Ni2CoSbO6 (P1, #1); r2SCAN+U; calculated direct gap E_g^dir: 1.25 eV; calculated band gap with SOC: 1.14 eV
Pd2HfO6 (Pmn2_1, #31); r2SCAN; volume per atom: 11.2 Å³ per atom
CaRhSi (P2_1/c, #14); r2SCAN; mean Ca Bader volume: 13.3 Å³; mean Rh Bader volume: 25.0 Å³; mean Si Bader volume: 19.0 Å³
Co2NiCdN (P4/mmm, #123); PBEsol; volume per atom: 10.9 Å³ per atom